DFT results

At the r²SCAN+U level, SnZr₂O₆ (space group C2/m, No. 12) shows a cell volume (Z = 2) of 207.9 Å³.
According to GGA-PBEsol, ordered In₀.₇₅Ga₀.₂₅N (space group P4̄m2, No. 115) has a volume of the conventional unit cell of 115.1 Å³ and a number of atoms in the cell of 8.
At the HSE level, Ca2USb2O10 (space group C2/m) shows a volume of the conventional unit cell (30 atoms) of 429.3 Å³.
According to DFT-LDA, MgSrSi (space group P6₃/mmc, No. 194) has a volume of the conventional unit cell (Z = 2) of 147.2 Å³ and a volume per atom of 24.53 Å³.
At the r²SCAN-L level, rhombohedral boron subnitride B₁₃N₂ shows a volume of the conventional unit cell (hexagonal axes) of 322.5 Å³ and a number of atoms in the cell of 45.
According to r²SCAN, Pd₂NiMg₃ (space group P3̄m1, No. 164) has a unit-cell volume (Z = 2) of 181.0 Å³.
At the HSE level, BiLuO₃ (space group Pnma, No. 62) shows a unit cell volume (Z = 4) of 289.3 Å³.
According to r²SCAN, TlScGeF₆ (space group P312, No. 149) has a cell volume V of 167.2 Å³, a number of formula units Z of 1 and a volume per atom of 18.57 Å³.
At the r²SCAN level, Hf₂Zn₂SO₅ (space group P1, No. 1) shows a unit cell volume (10 atoms) of 129.0 Å³.
According to r²SCAN+rVV10, HfTe₂ (space group P6₃mc, No. 186) has a conventional cell volume of 188.1 Å³, a number of formula units Z of 2 and a volume per atom of 31.35 Å³.
At the PET-OMAD-S (machine-learned potential) level, RbSrBiBr6 (space group P312) shows a unit-cell volume of 364.7 Å³, a number of formula units Z of 1 and a volume per atom of 40.52 Å³.
At the GGA-PBEsol level, Zn₂LaSi₂N (space group P4/mmm, No. 123) shows a cell volume of 96.44 Å³ and a number of atoms in the cell of 6.
At the GGA-PBEsol level, CuMoVTa (space group F4̄3m, No. 216) shows a conventional cell volume of 232.4 Å³ and a number of formula units Z of 4.
At the GGA-PBEsol level, NbAcO₄ (space group P2/c, No. 13) shows a unit cell volume (12 atoms) of 173.3 Å³.
At the GGA-PBEsol level, 2H-InAgO₂ (space group P6₃/mmc, No. 194) shows a unit-cell volume (8 atoms) of 117.3 Å³.
According to r²SCAN+D3(BJ), AlIn2Ga3N6 (space group C2/m) has a volume of the conventional unit cell (Z = 2) of 245.3 Å³.
According to PET-OMAD-S (machine-learned potential), ordered InP₀.₅As₀.₅ (space group P4̄m2, No. 115) has a unit cell volume of 107.1 Å³, a number of atoms in the cell of 4 and a volume per atom of 26.78 Å³.
According to MACE-MPA-0 (machine-learned potential), CuCo₆ (space group C2/m, No. 12) has a cell volume (14 atoms) of 154.9 Å³.
According to GGA-PBEsol, TiO₂ (space group P4₂/nmc, No. 137) has a unit cell volume of 58.01 Å³ and a number of formula units Z of 2.
At the r²SCAN level, Be₄RuV (space group F4̄3m, No. 216) shows a unit cell volume (Z = 4) of 224.4 Å³.
According to PBE+D3, AlGa₂In₂As₃P₂ (space group Cm, No. 8) has a volume of the conventional unit cell of 484.0 Å³, a number of formula units Z of 2 and a volume per atom of 24.20 Å³.
According to GFN1-xTB (tight binding), CuAg₃Cl₄ (space group I4̄2m, No. 121) has a cell volume (Z = 2) of 409.7 Å³ and a volume per atom of 25.61 Å³.
At the r²SCAN+rVV10 level, C₁₂H₁₆N₂O₄Se (space group C2, No. 5) shows a volume of the conventional unit cell of 1333 Å³, a number of formula units Z of 4 and a volume per atom of 9.520 Å³.
According to r²SCAN+D3(BJ)-ATM, Sc₂Sr₂BaO₆ (space group I4/mmm, No. 139) has a unit cell volume (Z = 2) of 344.3 Å³ and a volume per atom of 15.65 Å³.